First-principles data

r²SCAN gives cubic Li₄Cu₃AlP₄ (P4̄3m, cubic) a middle principal plasma frequency normalised by the highest of 1 and a red-green coordinate a* minus yellow-blue coordinate b* of 17.

GGA-PBE predicts that cubic TiO (Pm3̄m, cubic) has a formation energy from the elements of -2.4 eV/atom. In experiments on TiO (phase not stated), the formation enthalpy is -519.7 kJ/mol (298 K).

r²SCAN predicts that hexagonal Ba₄Al₃Si₅ (P6̄m2, hexagonal) has a V/N of 27 Å³/atom.

r²SCAN gives orthorhombic ordered Ge₁.₅Si₁.₅N₄ (Imm2, orthorhombic) a mh* (harmonic average over directions) of 0.764 m0.

r2SCAN+rVV10 predicts that tetragonal Na₂MgP (P4/nmm, tetragonal) has a V/N of 25 Å³/atom.

HSE06+D3 gives tetragonal SrBi₃O₄Cl₃ (I4mm, tetragonal) a calculated E_gap of 1.9 eV.

a learned potential, which relaxed it where DFT didn't gives hexagonal BaAu₂Tl₃ (P6/mmm, hexagonal) a MLIP-optimized volume of 26.12 Å³/atom, a formation energy E_f from a purely MLIP-based relaxation of -0.235 eV/atom and an E_hull (ML potential only, no DFT relaxation) of 110 meV/atom.

GGA-PBEsol predicts that tetragonal Ga₂AlN₃ (I4̄m2, tetragonal) has a lattice parameter along the a axis of 3.156 angstrom, a lattice parameter c of 13.35 angstrom, a D_calc of 5.208 g cm⁻³, a mean nearest-neighbor separation of 1.921 angstrom, a minimum first-shell coordination distance d_min of Al of 1.898 angstrom and a longest center-to-vertex distance in the Al coordination polyhedron of 1.898 angstrom.

GGA-PBE predicts that trigonal LaCeCu₂Sn₂ (P3̄m1, trigonal) (SL with (m, n) = (1, 1)) has a largest local magnetic moment (spin contribution) of 0.661 μ_B.

revPBE+D3(BJ) gives trigonal BaAlSiH (P3m1, trigonal) (uniaxial strain ε = -1.6% along [0001]) a strain energy per atom of 0.969 meV/atom and an axial stress under uniaxial loading (tensile positive) of -0.896 GPa.

r2SCAN+rVV10 gives hexagonal CsSrBi (P6̄2m, hexagonal) a D_calc of 5.22 g cm⁻³, an energy relative to competing phases of 143 meV/atom and a cohesive energy per atom of 2.52 eV/atom.

GGA-PBEsol predicts that trigonal NbSiC₂ (P3m1, trigonal) (remark: doubtful) has a phonon-limited in-plane resistivity ρab at 300 K of 122.2 uOhm cm, a c-axis electron-phonon resistivity at 300 K of 85.61 uOhm cm, a λe-ph of 1.694 and an electronic MFP λe (T = 300 K) of 1.220 nm.

HSE06@PBE gives tetragonal ordered ZnS₀.₅Te₀.₅ (P4̄m2, tetragonal) (+1.2% equibiaxial strain in (001)) a calculated Eg (direct) of 1.848 eV.

r²SCAN predicts that the (001) face of monoclinic TiSi₂O₆ (C2, monoclinic) has a surface IP of 8.5 eV.

r²SCAN predicts that orthorhombic K₄FeCrS₄ (I222, orthorhombic) has a magnetic moment of 0.0 μB per atom.

GGA-PBEsol gives monoclinic CsHfTaO₅ (C2/m, monoclinic) a formation energy from the elements of -3.0 eV/atom.